{"formula": "PtPd6Ag2", "sg": "C2/m", "case": "(100) surface, 4.1 Å film", "xc": "PBEsol+DMFT", "Sommerfeld coefficient γ [mJ/(mol K²)]": 37.008}
{"formula": "Ti2Fe2Ir2ZnSi", "sg": "R-3m, no. 166", "case": "element: Zn", "xc": "r2SCAN, harmonic, at constant volume", "molar heat capacity at constant volume at 298 K (harmonic, r²SCAN) [J/(mol K)]": 178.4}
{"formula": "ZrO(C2O4)", "sg": "C2/c, no. 15", "xc": "PET-MAD, harmonic, on a structure that the potential relaxed and DFT didn't", "ω_upper/ω_lower of the lowest phonon gap (MLIP, 1 if none)": 1.11, "MLIP zero-point energy E_ZPE [meV per atom]": 106.2, "vibrational contribution to the entropy at T = 298 K (ML potential) [J/(mol K)]": 129.6}
{"formula": "glassy Ni0.54Si0.34B0.12", "xc": "r2SCAN meta-GGA", "remark": "a learned potential made the glass", "DOS at the Fermi level [per eV per atom]": 0.33, "γ_band [×10⁻⁴ k_B/K per atom]": 0.93}
{"formula": "Ho2Cr2C3", "sg": "C2/m, no. 12", "xc": "r2SCAN meta-GGA", "energy above the convex hull [meV per atom]": 0.0, "DOS at the Fermi level [per eV per atom]": 0.39, "Sommerfeld constant without mass enhancement [mJ/(mol K²)]": 6.37, "mass density [g/cm^3]": 8.42, "net magnetic moment excluding 4f moments [μB per formula unit]": 0.00}
{"formula": "Ba5Si6", "sg": "Cmmm, no. 65", "xc": "r2SCAN meta-GGA", "energy above the convex hull [meV per atom]": 13, "cohesive energy (E_coh) [eV/atom]": 3.98, "DOS at the Fermi level [per eV per atom]": 0.45, "Sommerfeld constant without mass enhancement [mJ/(mol K²)]": 11.8, "mass density [g/cm^3]": 4.35}
{"formula": "Hf2MnRu", "sg": "Fm-3m", "case": "on the lattice of Ta2MnRu", "xc": "PBEsol+DMFT", "Sommerfeld coefficient γ [mJ/(mol K²)]": 15.592}
{"formula": "ZrAgAu", "sg": "P21/m", "xc": "r2SCAN meta-GGA", "energy above the convex hull [meV per atom]": 26, "cohesive energy (E_coh) [eV/atom]": 4.37, "DOS at the Fermi level [per eV per atom]": 0.29, "Sommerfeld constant without mass enhancement [mJ/(mol K²)]": 2.04, "mass density [g/cm^3]": 11.69, "formation enthalpy with spin-orbit coupling [eV/atom]": -0.395}
{"formula": "Y2Pd2Cu3", "sg": "C2/m", "case": "(100) surface, 4.4 Å film", "xc": "PBEsol+DMFT", "Sommerfeld coefficient γ [mJ/(mol K²)]": 7.749}
{"formula": "Sr3GaN3", "sg": "P63/m, no. 176", "xc": "first-order quasi-harmonic phonons in HSE06 (with r2SCAN's k-mesh correction)", "KR (300 K, HSE06) [GPa]": 59.6, "mean αL (HSE06, 300–1000 K) [10⁻⁶/K]": 13.3, "αL (directional avg., 300 K, HSE06) [10⁻⁶/K]": 12.3, "average Grüneisen parameter at room temperature (HSE06)": 1.25, "HSE06 isobaric heat capacity at room temperature [J/(mol K)]": 151.2, "isochoric temperature derivative of pressure at room temperature from the HSE06 hybrid functional [MPa/K]": 2.31}
{"formula": "RhAl3", "sg": "P63/mmc, no. 194", "xc": "PBEsol+DMFT", "Sommerfeld coefficient γ [mJ/(mol K²)]": 1.692}
{"formula": "Tl4Sn5Sb8Se24", "sg": "C2/m, no. 12", "xc": "r2SCAN+rVV10", "energy above the convex hull [meV per atom]": 2, "cohesive energy (E_coh) [eV/atom]": 3.16, "DOS at the Fermi level [per eV per atom]": 0.09, "Sommerfeld constant without mass enhancement [mJ/(mol K²)]": 8.2, "mass density [g/cm^3]": 6.31, "formation enthalpy with spin-orbit coupling [eV/atom]": -0.362}
{"formula": "Ta4ZnB", "sg": "P4/mcc, no. 124", "xc": "r2SCAN meta-GGA", "energy above the convex hull [meV per atom]": 10, "cohesive energy (E_coh) [eV/atom]": 6.93, "DOS at the Fermi level [per eV per atom]": 0.49, "Sommerfeld constant without mass enhancement [mJ/(mol K²)]": 6.96, "mass density [g/cm^3]": 14.72, "formation enthalpy with spin-orbit coupling [eV/atom]": -0.355}
{"formula": "La2Mg3N4", "sg": "P21/m, no. 11", "xc": "PET-MAD, harmonic, on a structure that the potential relaxed and DFT didn't", "ω_upper/ω_lower of the lowest phonon gap (MLIP, 1 if none)": 1, "MLIP zero-point energy E_ZPE [meV per atom]": 57.8, "vibrational contribution to the entropy at T = 298 K (ML potential) [J/(mol K)]": 191.7}
{"formula": "EuPd2As2", "sg": "I4/mmm, no. 139", "xc": "r2SCAN meta-GGA", "energy above the convex hull [meV per atom]": 0.0, "cohesive energy (E_coh) [eV/atom]": 4.10, "DOS at the Fermi level [per eV per atom]": 0.49, "Sommerfeld constant without mass enhancement [mJ/(mol K²)]": 5.80, "mass density [g/cm^3]": 8.85}
{"formula": "ZrTa2MoSi2", "sg": "Cm, no. 8", "xc": "PBEsol+DMFT", "Sommerfeld coefficient γ [mJ/(mol K²)]": 8.082}
{"formula": "CaScPd2", "sg": "Fm-3m, no. 225", "xc": "r2SCAN, quasi-harmonic to first order, at constant pressure, with the electrons' part, if any", "r2SCAN isobaric heat capacity at room temperature [J/(mol K)]": 100.8}
{"formula": "Ba3Ni3Zn", "sg": "Cmcm", "xc": "r2SCAN meta-GGA", "energy above the convex hull [meV per atom]": 119, "cohesive energy (E_coh) [eV/atom]": 3.04, "DOS at the Fermi level [per eV per atom]": 0.80, "Sommerfeld constant without mass enhancement [mJ/(mol K²)]": 13.23, "mass density [g/cm^3]": 6.23}
{"formula": "Y2Cu5Zn12", "sg": "R-3m", "xc": "r2SCAN meta-GGA", "energy above the convex hull [meV per atom]": 5, "cohesive energy (E_coh) [eV/atom]": 2.67, "DOS at the Fermi level [per eV per atom]": 0.36, "Sommerfeld constant without mass enhancement [mJ/(mol K²)]": 16.1, "mass density [g/cm^3]": 7.58}
{"formula": "Cu2MnSiTe4", "sg": "I-42m, no. 121", "xc": "r2SCAN+rVV10", "S_vib(50 K) [J/(mol K)]": 52.0, "S_vib(100 K) [J/(mol K)]": 127.2, "S_vib(200 K) [J/(mol K)]": 238.4, "S_vib(298 K) [J/(mol K)]": 312.0, "S_vib(600 K) [J/(mol K)]": 447.2, "S_vib(1000 K) [J/(mol K)]": 548.0}
{"formula": "Eu2VMoO6", "sg": "P-1, no. 2", "xc": "r2SCAN+U", "DOS at the Fermi level [per eV per atom]": 0.94, "Sommerfeld constant without mass enhancement [mJ/(mol K²)]": 22.2, "mass density [g/cm^3]": 7.47}
{"formula": "Sc3VRu4", "sg": "R-3m, no. 166", "xc": "r2SCAN meta-GGA", "energy above the convex hull [meV per atom]": 5, "cohesive energy (E_coh) [eV/atom]": 5.79, "DOS at the Fermi level [per eV per atom]": 0.48, "Sommerfeld constant without mass enhancement [mJ/(mol K²)]": 9.12, "mass density [g/cm^3]": 7.93}
{"formula": "BiMoO4", "sg": "Cmcm", "xc": "a learned potential, harmonic, at constant volume, without any electrons' part, on a structure that the potential relaxed and DFT didn't", "harmonic phonon heat capacity at 298 K calculated with a machine-learned potential [J/(mol K)]": 117.0}
{"formula": "Fe5AlSi4", "sg": "P4/mmm, no. 123", "xc": "PBEsol+DMFT", "Sommerfeld coefficient γ [mJ/(mol K²)]": 8.08}